## Ba9HfSn8O27 [R-3]
DFT-r2SCAN results
V/N: 14 Å³/atom

## VLiCl3 [P63/mmc]
DFT-PBE results
maximum local magnetic moment: 2.30 Bohr magnetons
net magnetization: 0.00 T
energy of the lowest non-ferromagnetic order relative to the ferromagnetic state: -153 meV per magnetic atom

## SnSi3 [P3m1]
HSEsol results
calculated minimum direct energy gap: 0.667 eV

## RhY5Si3 [P63/mcm]
DFT-r2SCAN results
calculated band-gap energy: 0.0 eV